Compound; Symmetry; Method; Result
NiRh2Pt; I-4m2; r2SCAN; "11 component of the elastic stiffness tensor in Voigt notation 363 GPa; 12 component of the elastic stiffness tensor in Voigt notation 217 GPa; 13 component of the elastic stiffness tensor in Voigt notation 184 GPa; 33 component of the elastic stiffness tensor in Voigt notation 369 GPa; 44 component of the elastic stiffness tensor in Voigt notation 147 GPa; 66 component of the elastic stiffness tensor in Voigt notation 163 GPa"
HNSr2; No. 166; r2SCAN; "11 component of the elastic stiffness tensor in Voigt notation 108 GPa; 12 component of the elastic stiffness tensor in Voigt notation 26.2 GPa; 13 component of the elastic stiffness tensor in Voigt notation 18.8 GPa; 33 component of the elastic stiffness tensor in Voigt notation 64.0 GPa; 44 component of the elastic stiffness tensor in Voigt notation 24.7 GPa; 14 component of the elastic stiffness tensor in Voigt notation -0.7 GPa"
BaGaZn; No. 12; r2SCAN; "44 component of the elastic stiffness tensor in Voigt notation 7.2 GPa; 55 component of the elastic stiffness tensor in Voigt notation 21.3 GPa; 66 component of the elastic stiffness tensor in Voigt notation 30.5 GPa; 15 component of the elastic stiffness tensor in Voigt notation -14.1 GPa; 25 component of the elastic stiffness tensor in Voigt notation 8.6 GPa; 35 component of the elastic stiffness tensor in Voigt notation -1.0 GPa"
Mo12NiSi3; No. 47; r2SCAN; "44 component of the elastic stiffness tensor in Voigt notation 117 GPa; 55 component of the elastic stiffness tensor in Voigt notation 117 GPa; 66 component of the elastic stiffness tensor in Voigt notation 116 GPa"
ordered ZnSe0.75S0.25; No. 160; r2SCAN; "11 component of the elastic stiffness tensor in Voigt notation 118 GPa; 12 component of the elastic stiffness tensor in Voigt notation 47.0 GPa; 13 component of the elastic stiffness tensor in Voigt notation 39.6 GPa; 33 component of the elastic stiffness tensor in Voigt notation 127 GPa; 44 component of the elastic stiffness tensor in Voigt notation 27.2 GPa; 14 component of the elastic stiffness tensor in Voigt notation 11.2 GPa"
BiMn2O5; Pbam; r2SCAN+U; "44 component of the elastic stiffness tensor in Voigt notation 80.8 GPa; 55 component of the elastic stiffness tensor in Voigt notation 75.8 GPa; 66 component of the elastic stiffness tensor in Voigt notation 70.5 GPa"
C18H8B2N4S4; P-1; r2SCAN+rVV10; "11 component of the elastic stiffness tensor in Voigt notation 20.0 GPa; 12 component of the elastic stiffness tensor in Voigt notation 11.2 GPa; 13 component of the elastic stiffness tensor in Voigt notation 5.4 GPa; 22 component of the elastic stiffness tensor in Voigt notation 35.0 GPa; 23 component of the elastic stiffness tensor in Voigt notation 11.4 GPa; 33 component of the elastic stiffness tensor in Voigt notation 22.3 GPa"
Au2GaTe3; No. 9; r2SCAN+rVV10; "11 component of the elastic stiffness tensor in Voigt notation 84.6 GPa; 12 component of the elastic stiffness tensor in Voigt notation 48.2 GPa; 13 component of the elastic stiffness tensor in Voigt notation 45.7 GPa; 22 component of the elastic stiffness tensor in Voigt notation 88.5 GPa; 23 component of the elastic stiffness tensor in Voigt notation 45.4 GPa; 33 component of the elastic stiffness tensor in Voigt notation 86.1 GPa"
CuSi3Y2; No. 44; r2SCAN; "44 component of the elastic stiffness tensor in Voigt notation 78.3 GPa; 55 component of the elastic stiffness tensor in Voigt notation 75.2 GPa; 66 component of the elastic stiffness tensor in Voigt notation 80.0 GPa"
C6H9ClCuN2O4; No. 2; r2SCAN+rVV10; "45 component of the elastic stiffness tensor in Voigt notation -1.0 GPa; 46 component of the elastic stiffness tensor in Voigt notation 9.7 GPa; 56 component of the elastic stiffness tensor in Voigt notation 2.2 GPa"
Nb2WAu; Cmmm; r2SCAN; "11 component of the elastic stiffness tensor in Voigt notation 297 GPa; 12 component of the elastic stiffness tensor in Voigt notation 170 GPa; 13 component of the elastic stiffness tensor in Voigt notation 185 GPa; 22 component of the elastic stiffness tensor in Voigt notation 296 GPa; 23 component of the elastic stiffness tensor in Voigt notation 152 GPa; 33 component of the elastic stiffness tensor in Voigt notation 306 GPa"
MoTaW; No. 107; r2SCAN; "11 component of the elastic stiffness tensor in Voigt notation 469 GPa; 12 component of the elastic stiffness tensor in Voigt notation 167 GPa; 13 component of the elastic stiffness tensor in Voigt notation 172 GPa; 33 component of the elastic stiffness tensor in Voigt notation 446 GPa; 44 component of the elastic stiffness tensor in Voigt notation 114 GPa; 66 component of the elastic stiffness tensor in Voigt notation 109 GPa"
As3Cr2; No. 12; r2SCAN; "11 component of the elastic stiffness tensor in Voigt notation 178 GPa; 12 component of the elastic stiffness tensor in Voigt notation 60.3 GPa; 13 component of the elastic stiffness tensor in Voigt notation 23.7 GPa; 22 component of the elastic stiffness tensor in Voigt notation 137 GPa; 23 component of the elastic stiffness tensor in Voigt notation 44.7 GPa; 33 component of the elastic stiffness tensor in Voigt notation 192 GPa"
Ba2GeTe4; No. 40; r2SCAN+rVV10 and r2SCAN; "11 component of the elastic stiffness tensor in Voigt notation 38.5 GPa; 12 component of the elastic stiffness tensor in Voigt notation 11.0 GPa; 13 component of the elastic stiffness tensor in Voigt notation 22.5 GPa; 22 component of the elastic stiffness tensor in Voigt notation 32.1 GPa; 23 component of the elastic stiffness tensor in Voigt notation 15.2 GPa; 33 component of the elastic stiffness tensor in Voigt notation 48.2 GPa"
Tm2ZnS4; Pnma; r2SCAN; "11 component of the elastic stiffness tensor in Voigt notation 110 GPa; 12 component of the elastic stiffness tensor in Voigt notation 52.2 GPa; 13 component of the elastic stiffness tensor in Voigt notation 53.7 GPa; 22 component of the elastic stiffness tensor in Voigt notation 117 GPa; 23 component of the elastic stiffness tensor in Voigt notation 52.9 GPa; 33 component of the elastic stiffness tensor in Voigt notation 132 GPa"
Ta4Ti5W2; No. 2; r2SCAN; "24 component of the elastic stiffness tensor in Voigt notation -0.4 GPa; 25 component of the elastic stiffness tensor in Voigt notation -0.9 GPa; 26 component of the elastic stiffness tensor in Voigt notation -0.5 GPa; 34 component of the elastic stiffness tensor in Voigt notation 5.4 GPa; 35 component of the elastic stiffness tensor in Voigt notation 0.4 GPa; 36 component of the elastic stiffness tensor in Voigt notation 8.5 GPa"